Simulation summary

Task: estimate the DFT-r2SCAN result for Ti$_2$TeS$_2$ in P2$_1$/m.
Answer: density of electronic states at ε$_F$ 0.39 per eV per atom

Task: estimate the DFT-r2SCAN result for V$_4$NiAuC$_2$ in P$\bar{6}$m2.
Answer: density of electronic states at ε$_F$ 0.61 per eV per atom